* film of orthorhombic CrB(111) on orthorhombic AlGaN2(010) [wurtzite (10-10)]: r²SCAN+rVV10 (remark: this method failed a lab check: work of separation) work of separation 2.29 J/m²
* orthorhombic TaWCo6 (Pmm2), +2% isotropic strain within the (001) plane: r²SCAN density of states within about 0.2 eV of the Fermi level 0.829 states/eV per atom, spin polarisation near the Fermi level -32.93 %, largest spin moment on one atom 1.234 μB
* tetragonal Rh3Ir (I4/mmm): r²SCAN colour CIELAB (L*) 92, colour CIELAB (a*) -1, colour CIELAB (b*) 3, colour CIELAB (C*) 3
* rhombohedral Sr2AsI (R-3m): PET-OMat-S (machine-learned potential) elastic constant C44 13.79 GPa, Poisson's ratio (Hill average) 0.244, longitudinal speed of sound in a polycrystal 3.282 km/s, transverse speed of sound in a polycrystal 1.908 km/s, elastic Debye temperature 189.5 K
* trigonal potassium hexafluorotechnetate(IV) (P-3m1): r²SCAN hole mass (in the ab plane) 12 m_e
* Hf3Ru3Ge2Si (P-62m): HSE06 calculated band gap 0.0 eV
* MnIrS3 (R-3): r²SCAN resistivity times mean free path along worst axis 56.8 ×10⁻¹⁶ Ω m², spin polarisation of current 100 %
* Zr2Mo3Ir (P63/mmc): r²SCAN unscreened plasma energy of free electrons 4.15 eV, lowest plasmon 20.59 eV, plasmonic quality −ε1/ε2 at 633 nm 0.01, sunlight absorbed by an opaque piece 37 %, daylight through a 10 nm film 15 %, width of hyperbolic range 0.00 eV
* rhombohedral La2Co2Si (R-3m): r²SCAN+rVV10 (remark: elastically unstable) density 6.26 g/cm³
* melt-quenched amorphous Ge42Te30S28: r²SCAN (remark: a learned potential made the glass) static dielectric constant 19.826
* monoclinic Ca4Zn2NiRu3 (Cm): r²SCAN mean distance from Ni to its 10 nearest neighbours 2.857 Å, mean distance from Ru to its 10 nearest neighbours 2.863 Å
* monoclinic Ga2S3 (Cc), Ga vacancy, site 4a at 0.16 0.4 0.49: HSE06 transition level above valence band (+2/+1) 0.28 eV, transition level below conduction band (+2/+1) 2.66 eV, transition level above valence band (+1/-1) 0.80 eV, transition level below conduction band (+1/-1) 2.14 eV, transition level above valence band (-1/-3) 1.54 eV, transition level below conduction band (-1/-3) 1.41 eV
* tetragonal MgPtGa5 (P4/mmm): r²SCAN states at the Fermi level per eV per atom of its element (Pt 5d) 0.22, states at the Fermi level per eV per atom of its element (Ga 4s) 0.12, states at the Fermi level per eV per atom of its element (Ga 4p) 0.23
* monoclinic Cu13Ga2(51-2) surface (C2/m): r²SCAN work function 4.8 eV
* tetragonal CuSiP2 (I-42d), in the CuGeP2 lattice: MN15-L density of states within about 0.2 eV of the Fermi level 0.587 states/eV per atom
* CoNb3S6 (P6322): r²SCAN formation energy -1.2 eV/atom
* orthorhombic Y5Ga2Bi2 (Cmce): r²SCAN+rVV10 calculated band gap with spin-orbit coupling 0.00 eV
* tetragonal Ba3Ca12Mg (P4/mmm): r²SCAN mean Bader basin volume (Ba) 43.0 Å³, mean Bader basin volume (Ca) 42.8 Å³, mean Bader basin volume (Mg) 81.9 Å³
* orthorhombic germanium monosulfide (Fddd): r²SCAN energy above hull 139 meV/atom, cohesive energy 3.58 eV/atom, density 4.04 g/cm³ [observed: GeS (Pnma): cohesive energy = 715 kJ/mol (heats of formation); GeS (amorphous): density = 3.31 g/cm³]
* tetragonal Os3AlSi2 (P4/mmm): r²SCAN absorption of a small sphere in water (400 to 700 nm) 8.8 μm²/μm³, absorption of a small sphere in water (700 to 1350 nm) 16 μm²/μm³
* MnGa (I41/amd): r²SCAN (remark: metallic, and in good metals electrons carry most of the heat) bulk over shear modulus 1.82, longitudinal sound speed 5.09 km/s, transverse sound speed 2.86 km/s, mean sound speed 3.19 km/s, Debye temperature 393 K, minimum lattice thermal conductivity 1.0 W/(m K)
* K2Cu2PuSe4 (C2/m): r²SCAN+rVV10 electrons per atom (filled shells, K 3p) 6.0, band centre from the valence band top (filled shells, K 3p) -14.23 eV, electrons per atom (filled shells, Cu 3d) 9.7, band centre from the valence band top (filled shells, Cu 3d) -2.07 eV, electrons per atom (filled shells, Pu 6d) 2.4, electrons per atom (filled shells, Pu 5f) 5.2
* monoclinic La2IrPd (P21/m): r²SCAN elastic constant (C11) 95.4 GPa, elastic constant (C12) 73.7 GPa, elastic constant (C13) 54.7 GPa, elastic constant (C22) 113 GPa, elastic constant (C23) 78.1 GPa, elastic constant (C33) 110 GPa
* hexagonal Y3PdAl3Ge2 (P-62m): r²SCAN bulk modulus 94 GPa